DFT results

Compound, Symmetry, Case, Method, Remark, Result
Hf2NbCu, P4/mmm, -, r²SCAN, -, hafnium 5d density of states at the Fermi energy per eV per hafnium atom 1.06; niobium 4d density of states at the Fermi energy per eV per niobium atom 1.24; copper 3d density of states at the Fermi energy per eV per copper atom 0.17
C16H12MnN8, C2/c, -, r2SCAN+rVV10, -, phonon contribution to the Helmholtz free energy (T = 50 K) 194 meV atom⁻¹; phonon contribution to the Helmholtz free energy (T = 100 K) 192 meV atom⁻¹; phonon contribution to the Helmholtz free energy (T = 200 K) 185 meV atom⁻¹; phonon contribution to the Helmholtz free energy (T = 298 K) 175 meV atom⁻¹; phonon contribution to the Helmholtz free energy (T = 600 K) 121 meV atom⁻¹; phonon contribution to the Helmholtz free energy (T = 1000 K) 12 meV atom⁻¹
Pd4Au5Ga, C2/m, -, r²SCAN, -, stiffness matrix element C11 244 GPa; stiffness matrix element C12 132 GPa; stiffness matrix element C13 114 GPa; stiffness matrix element C22 205 GPa; stiffness matrix element C23 145 GPa; stiffness matrix element C33 212 GPa
In2(TeO3)3, Pnma, -, r²SCAN, -, shortest Te–O distance 1.90 Å; shortest In–O distance 2.13 Å
KEuSiS4, P2_1/m, "aluminum incorporated on the silicon sublattice (Al_Si), 1 in 4", HSE, doubtful: it includes the strain energy of another functional's geometry, energy of substitution -0.04 eV
Ru7IrO16, Immm, -, r²SCAN, -, "r.m.s. amplitude of vibration of oxygen parallel to the a axis at 298 K 0.067 Å; O rms displacement from equilibrium along b, ⟨u_b²⟩^(1/2), at 298 K 0.067 Å; 298 K rms displacement ⟨u_c²⟩^(1/2) of oxygen atoms 0.059 Å"
Lu2O3, Ia-3, fluorine incorporated on the oxygen sublattice (F_O), DD-RSH-CAM, further charges may be stable, 0–0 transition energy for hole capture starting from charge state 0 6.18 eV; Franck–Condon relaxation energy on hole trapping by the 0 charge state 1.33 eV; average phonon energy for hole capture in charge state 0 50 meV; Huang–Rhys factor (lower bound) for hole capture in the 0 charge state 26.6; classical activation barrier to radiationless hole capture at a centre of charge 0 4.45 eV; emission peak energy for radiative hole capture in charge state 0 4.86 eV
PbPdUO6, P-31c, -, r²SCAN, -, calculated minimum vertical gap between the valence and conduction bands 1.55 eV; calculated fundamental gap including spin–orbit effects 1.26 eV
Ge8Se7S, P-1, -, r2SCAN + SOC, "The undoped crystal's own electrons and holes change the coefficient by 10 μV/K or more up to 10¹⁸ per cm³ at 900 K, and the second set's often at heavier doping and lower temperature too. Those values hang on the gap, and on giving electrons and holes the same relaxation time. r2SCAN usually makes a gap too narrow. HSE06 gives these bands a gap of 1.39 eV", "S (undoped, 600 K) -558 uV/K; S (undoped, 900 K) -363 uV/K"
Ba2Cu2NiO2Se2, I4/mmm, -, HSE, "doubtful: the run may have ended in a false, metastable or unconverged electronic or spin state", calculated E_gap 0.00 eV
Fe2NiRh, Cmmm, -, r²SCAN, -, "ħω_p (intraband, unscreened) 5.95 eV; minimum Drude plasma frequency over polarization directions 5.79 eV; solar absorptance of an opaque sample 37 %; visible transmittance T_vis at a film thickness of 10 nm 16 %; width of the energy range where the principal components of Re ε differ in sign 0.00 eV; mean imaginary part of the interband dielectric function from 800 to 2500 nm 26"
Cs2TaOBr5, I4mm, -, GGA-PBEsol, -, "mean high-frequency relative permittivity 3.450; n_avg (long-wavelength limit, mean over directions) 1.857"
Tm3B5O12, Pmna, "thulium self-interstitial (Tm_i), in the growth that favours it most", r2SCAN with HSE06 band edges, -, midgap formation energy 4.80 eV
PdSi(011) deposited on Bi2O2Se(112), -, -, r2SCAN+rVV10, -, shortest nearest-neighbour distance across the interface 1.63 Å
BaTaF7, Pa-3, -, HSE, -, optical permittivity ε_opt 2.43; RI 1.56; double refraction 0.000; reflectance in the transparent region below the gap 0.048; electronic part of the polarisability (α_el) 9.36 Å³ per formula unit
RbZnSb, F-43m, -, GGA-PBEsol, without LO-TO splitting, highest-frequency Γ mode without LO–TO splitting 132 1/cm
InAl7N8, Cm, "(110) surface, top layer InAl, then 2 N and, on the other side, top layer 2 Al, then N", r²SCAN, -, mean surface energy γ 2.79 J/m²; tensile surface stress averaged over both faces and all in-plane directions 0.1 N/m
MgHfAu2, P4/mmm, -, r²SCAN, -, principal EFG component V_zz at the Mg site 0.25 ×10²¹ V/m²; η of the EFG at Mg 0.00; magnitude of the Mg quadrupole coupling constant 1.18 MHz; max. NQR freq. (Mg) 0.354 MHz; η of the EFG at Hf 0.00
CaAgGe2O6, C2/c, -, r²SCAN, -, electron mass 21° off the [101] direction 14 m0; electron m* (∥ b) 18 m0
PtF4, Fdd2, at 300 K, r²SCAN, -, median free path ℓ of the phonons that carry heat 27 nm; thermal-conductivity-weighted median phonon group velocity 1.7 km/s; median relaxation time of heat-carrying phonons 14 ps
CaSc(BO3)2, R-3, -, r²SCAN, -, mean atoms-in-molecules (AIM) basin volume for Ca 11.9 Å^3; mean atoms-in-molecules (AIM) basin volume for Sc 8.4 Å^3; mean atoms-in-molecules (AIM) basin volume for B 1.5 Å^3; mean atoms-in-molecules (AIM) basin volume for O 15.0 Å^3
AgCuZnGeTe4, I-4, "(001) surface, ending in half a plane of Te over ZnGe", r2SCAN+rVV10, -, electron work function 4.84 eV
Li4RaAs2, R-3m, -, r²SCAN, -, hole effective mass in the ab plane 0.58 m0; hole effective mass along the c axis 1.6 m0
LaMg15, P-6m2, -, r²SCAN, -, principal EFG component V_zz at the La site 4.75 ×10²¹ V/m²; η of the EFG at La 0.00; magnitude of the La quadrupole coupling constant 23.7 MHz; max. NQR freq. (La) 5.07 MHz